Calculated properties

Q: What does r2SCAN give for tetragonal Sr3Ru2O7?
A: The net moment is 0.34 μB/atom.

Q: What does r2SCAN give for Sr2IrPtAl4 [Amm2]?
A: The bulk modulus is 65 GPa.